Calculated properties

Compound; Symmetry; Method; Remark; Result
monoclinic NiPt2Ti2ZrGe3; Cm; HSE06; -; "unit-cell volume 309.6 Å³; number of atoms in the cell 18; volume per atom 17.20 Å³"
cubic HgTe; F-43m; PBEsol+D3(BJ)-ATM; -; "unit cell volume 266.9 Å³; number of formula units Z 4"
Na2CdSiSe2Te2; C2; SevenNet-0+D3(BJ) (machine-learned potential); -; "cell volume V 432.1 Å³; number of formula units Z 2"
hexagonal YGaLu2O6; P-6m2; MACE-MPA-0+D3(BJ) (machine-learned potential); -; "cell volume 133.8 Å³; number of atoms in the cell 10"
rhombohedral Al2Ga2P3As; R3m; rev-vdW-DF2; -; "conventional cell volume (hexagonal axes) 516.1 Å³; number of formula units Z 3"
tetragonal Cu2Cr; I4/mmm; PET-OMat-S (machine-learned potential); -; volume of the conventional unit cell (Z = 2) 77.03 Å³
cubic GaCo2Ge; Fm-3m; PET-OMat-S (machine-learned potential); -; "unit cell volume 195.5 Å³; number of atoms in the cell 16"
tetragonal MgCs2Br4; I4/mmm; r²SCAN; -; "volume of the unit cell 519.4 Å³; number of formula units Z 2"
monoclinic NbCuSe3; C2/m; PBEsol; -; "volume of the conventional unit cell 888.6 Å³; number of atoms in the cell 40; volume per atom 22.22 Å³"
rhombohedral CaSrBaTeO6; R3; HSE06; -; "unit cell volume (hexagonal axes, Z = 3) 432.3 Å³; volume per atom 14.41 Å³"
FeZn5; R32; r2SCAN+rVV10; not the ground state; "unit cell volume (hexagonal axes) 241.6 Å³; number of formula units Z 3; volume per atom 13.42 Å³"
PtZn3; Pmm2; BEEF-vdW; -; "conventional cell volume 59.98 Å³; number of atoms in the cell 4"
orthorhombic Cu3GeO4; Pmn21; r²SCAN; -; "unit cell volume 184.3 Å³; number of formula units Z 2"
Zn2Ga12Al5; C2/m; r²SCAN; -; "unit cell volume (Z = 2) 668.0 Å³; volume per atom 17.58 Å³"
orthorhombic NiGe; Pnma; PET-OMat-S (machine-learned potential); -; "unit cell volume 109.1 Å³; number of formula units Z 4; volume per atom 13.64 Å³"
orthorhombic Al2PdFe2B2; Cmmm; PET-OMat-S (machine-learned potential); -; "conventional cell volume (14 atoms) 148.2 Å³; volume per atom 10.58 Å³"
tetragonal ordered WGe0.2Si0.8; P4/mmm; PBEsol; -; volume of the unit cell (10 atoms) 141.2 Å³
Cd2Zn5S7; R3m; MACE-MPA-0 (machine-learned potential); -; volume of the unit cell (hexagonal axes, Z = 3) 916.4 Å³
cubic ordered Ga0.75In0.25Sb; P-43m; PBEsol; -; unit cell volume (8 atoms) 240.6 Å³
monoclinic InSe; -; LDA; -; volume of the unit cell (8 atoms) 195.9 Å³
rhombohedral MoWS2Se2; R3m; GFN1-xTB (tight binding); -; "conventional cell volume (hexagonal axes) 327.2 Å³; number of atoms in the cell 18; volume per atom 18.18 Å³"
orthorhombic PdAgO3; Cmmm; r²SCAN; -; "unit cell volume (20 atoms) 235.4 Å³; volume per atom 11.77 Å³"
La3Pt4Ga4; Immm; PET-MAD-S 1.6 (machine-learned potential); -; unit cell volume (Z = 2) 469.9 Å³
cubic W2Nb; Fd-3m; r²SCAN; -; "conventional cell volume 419.2 Å³; number of atoms in the cell 24"